First-principles data

Compound, Space group, Functional, Result
RuZn15Sn16Sb32, P-4, PBEsol, unit cell volume 1982 Å³; number of atoms in the cell 64
Ge₃Sn₄, P3̄m1, r2SCAN, unit cell volume (7 atoms) 173.1 Å³
AuRh₇, Fm3̄m, PBEsol, unit cell volume (Z = 4) 445.5 Å³
Rb₂K₂Sr₃CaSb₄, Fmm2, optB88-vdW, unit cell volume 2107 Å³; number of formula units Z 4
TiMoAlC, P-3m1, PET-OMat-S (machine-learned potential), unit cell volume (Z = 2) 109.3 Å³
Al₂NP, P3m1, BEEF-vdW, unit cell volume (8 atoms) 122.4 Å³
NiZrN, P4/nmm, r2SCAN, unit cell volume (Z = 2) 71.52 Å³
Fe₉Al₂Si, P3̄m1, r2SCAN, unit cell volume (Z = 1) 142.7 Å³
CoPtCu₂, P2/m, MACE-MPA-0 (machine-learned potential), unit cell volume (4 atoms) 51.42 Å³; volume per atom 12.85 Å³
Mg₅ZnO₆, P31m, rigid-ion Morse (force field), unit cell volume (Z = 1) 143.9 Å³
YPt, Cmcm, SG4, unit cell volume (Z = 4) 171.9 Å³
NaPd₂Te₃, P3̄m1, r2SCAN, unit cell volume 325.9 Å³; number of atoms in the cell 12
CuTe₂I, P2₁/c, HSE06+D3, unit cell volume 462.2 Å³; number of formula units Z 4; volume per atom 28.89 Å³
URuGa5, P4/mmm, r2SCAN, unit cell volume (7 atoms) 126.5 Å³; volume per atom 18.07 Å³
MgSiN2, P3m1, PBE, unit cell volume (Z = 1) 44.37 Å³
LuCoIrGe₂, I4̄m2, HISS, unit cell volume 160.4 Å³; number of formula units Z 2
SrCu₂O₂, I4₁/amd, HSE06, unit cell volume 298.7 Å³; number of formula units Z 4
TaVNbCN₂, Amm2, r2SCAN, unit cell volume 260.9 Å³; number of atoms in the cell 24; volume per atom 10.87 Å³
Rb₃AgO₂, Ibam, MACE-MPA-0 (machine-learned potential), unit cell volume (24 atoms) 619.4 Å³; volume per atom 25.81 Å³
Cu2GeO5, Pm, r2SCAN, unit cell volume (80 atoms) 852.0 Å³; volume per atom 10.65 Å³
MnSi₂, Cmce, r2SCAN, unit cell volume (48 atoms) 624.5 Å³
Ca₂Sn₅Te₈, P4/mmm, r2SCAN+rVV10, unit cell volume 486.8 Å³; number of formula units Z 1
GeSiTe₃, P2₁/c, r2SCAN, unit cell volume (20 atoms) 721.2 Å³
Cd₂Si₂BiAs₃, C2, PET-MAD-S 1.6 (machine-learned potential), unit cell volume (16 atoms) 417.7 Å³; volume per atom 26.10 Å³